Calculated properties

Cs2NdTmSe4 in P2/m by r2SCAN+rVV10 -> volume of the unit cell (8 atoms) 260.5 Å³, volume per atom 32.56 Å³
delta-TaN in Fm-3m by OFR2 -> unit-cell volume 84.48 Å³, number of atoms in the cell 8
TaWCr in Imma by PBEsol -> cell volume V 182.9 Å³, number of formula units Z 4
LuBiK2F8 in P4/mmm by SevenNet-0 (machine-learned potential) -> unit cell volume 379.6 Å³, number of atoms in the cell 24
In4BAs2PSb2 in Cm by HSE12s+SOC -> volume of the unit cell 531.2 Å³, number of atoms in the cell 20
PtSe2I6 in P-1 by HSE06+D3(BJ) -> volume of the conventional unit cell (Z = 1) 307.0 Å³
WC-type NbN by LDA -> conventional cell volume 20.96 Å³, number of atoms in the cell 2
InGa4AlSb6 in Cm by r2SCAN -> unit cell volume 719.8 Å³, number of atoms in the cell 24